Simulation summary

- CuAu-ordered copper indium sulfide, uniaxial strain ∥ [110]: +1%, transverse dimensions constant: MS2 energy relative to the unstrained cell 0.412 meV/atom, uniaxial stress, positive in tension 0.939 GPa
- orthorhombic Pd$_{5}$Cu in No. 65: r2SCAN longest distance from Cu to its first shell of neighbours 2.729 Å